Ag3Au3Zn10 intermetallic (space group No. 189) by r2SCAN → silver 4d occupation number per atom 9.9, occupied Ag 4d band center relative to the Fermi level -5.51 eV, gold 5d occupation number per atom 9.8, occupied Au 5d band center relative to the Fermi level -5.25 eV, zinc 3d occupation number per atom 10, occupied Zn 3d band center relative to the Fermi level -7.72 eV
LiCoGa5 intermetallic (space group No. 123) by r2SCAN → cobalt 3d occupation number per atom 8.0, occupied Co 3d band center relative to the Fermi level -1.74 eV, gallium 4s occupation number per atom 1.1, occupied Ga 4s band center relative to the Fermi level -6.54 eV, gallium 4p occupation number per atom 2.1, occupied Ga 4p band center relative to the Fermi level -3.99 eV
calcium silver tantalum sulfide CaAgTaS4 (space group No. 63) by r2SCAN+rVV10 → silver 4d occupation number per atom 9.8, occupied Ag 4d band centre relative to the VBM -2.95 eV, tantalum 5d occupation number per atom 3.6, sulfur 3p occupation number per atom 4.8, occupied S 3p band centre relative to the VBM -2.32 eV
ScHfCoRu (space group F-43m) by r2SCAN → ruthenium 4d occupation number per atom 7.5, occupied Ru 4d band center relative to the Fermi level -2.44 eV
barium gold germanide Ba6Au5Ge (space group No. 65) by r2SCAN → barium 5p occupation number per atom 6.0, occupied Ba 5p band center relative to the Fermi level -14.23 eV, gold 5d occupation number per atom 9.9, occupied Au 5d band center relative to the Fermi level -4.49 eV, germanium 4s occupation number per atom 1.8, occupied Ge 4s band center relative to the Fermi level -7.48 eV
TeSe3O (space group P1) by r2SCAN+rVV10 → oxygen 2p occupation number per atom 4.8, occupied O 2p band centre relative to the VBM -4.15 eV
La2Cu2Zn3 intermetallic (space group No. 12) by r2SCAN → lanthanum 5d occupation number per atom 2.7, occupied La 5d band center relative to the Fermi level -1.84 eV, lanthanum 4f occupation number per atom 0.2, occupied La 4f band center relative to the Fermi level -1.48 eV, copper 3d occupation number per atom 9.7, occupied Cu 3d band center relative to the Fermi level -3.29 eV
Zr4SnSb7 (space group Pm) by r2SCAN → antimony 5s occupation number per atom 1.6, occupied Sb 5s band center relative to the Fermi level -9.58 eV, antimony 5p occupation number per atom 3.4, occupied Sb 5p band center relative to the Fermi level -3.16 eV
ScZrIn3 (space group P21/c) by r2SCAN → scandium 3d occupation number per atom 1.9, occupied Sc 3d band center relative to the Fermi level -1.29 eV, zirconium 4d occupation number per atom 3.2, occupied Zr 4d band center relative to the Fermi level -1.42 eV, indium 5s occupation number per atom 1.1, occupied In 5s band center relative to the Fermi level -5.61 eV
chromium hafnium vanadium oxide CrHfVO6 (space group No. 102) by r2SCAN+U → oxygen 2p occupation number per atom 4.9, occupied O 2p band centre relative to the VBM -3.44 eV
Y3TiAl8 intermetallic (space group No. 160) by r2SCAN → yttrium 4d occupation number per atom 2.3, occupied Y 4d band center relative to the Fermi level -1.94 eV, titanium 3d occupation number per atom 2.8, occupied Ti 3d band center relative to the Fermi level -1.10 eV, aluminum 3p occupation number per atom 2.3, occupied Al 3p band center relative to the Fermi level -3.28 eV
LuNiSn4 intermetallic (space group No. 65) by r2SCAN → lutetium 5d occupation number per atom 2.3, occupied Lu 5d band center relative to the Fermi level -2.70 eV, lutetium 4f occupation number per atom 14, occupied Lu 4f band center relative to the Fermi level -5.56 eV, nickel 3d occupation number per atom 9.0, occupied Ni 3d band center relative to the Fermi level -2.33 eV
BaHgP2O7 (space group P-1) by r2SCAN → oxygen 2p occupation number per atom 5.1, occupied O 2p band centre relative to the VBM -2.96 eV
KCdVBr6 (space group C2/c) by r2SCAN+U+rVV10 → potassium 3p occupation number per atom 6.0, occupied K 3p band centre relative to the VBM -12.15 eV, cadmium 4d occupation number per atom 10, occupied Cd 4d band centre relative to the VBM -7.20 eV, vanadium 3d occupation number per atom 3.4, occupied V 3d band centre relative to the VBM -1.54 eV
C22H34N2Ni2O20 (space group P-1) by r2SCAN+rVV10 → carbon 2p occupation number per atom 2.5, occupied C 2p band centre relative to the VBM -5.54 eV, oxygen 2p occupation number per atom 4.9, occupied O 2p band centre relative to the VBM -4.05 eV
neptunium iron silicide NpFe2Si2 (space group No. 139) by r2SCAN → silicon 3p occupation number per atom 3.0, occupied Si 3p band center relative to the Fermi level -3.30 eV